Computed values

NiTeSe (space group Pmn2<sub>1</sub>) was studied in DFT (PBEsol), where its conventional cell volume equals 117.0 Å³ and its number of atoms in the cell equals 6.